| Compound | Symmetry | Theory | Result | observed |
|---|---|---|---|---|
| Zr$_{2}$H | Pn$\bar{3}$m | r²SCAN | calculated density 6.05 g/cc; cohesive energy per atom 4.86 eV atom⁻¹; electronic density of states at the Fermi level N(E$_{F}$) 0.777 per eV per atom | - |
| Tl2WO4 | F-43m | HSE | theoretical direct gap E$_{g}$^dir 3.51 eV | - |
| tetragonal BiOCl | P4/nmm | HSE06@PBE | theoretical min. direct gap 4.107 eV | smallest direct gap 3.5 eV (298 K, optical absorption) |
| perovskite cesium cadmium fluoride | - | LDA+SOC | theoretical band-gap energy 3.05 eV | - |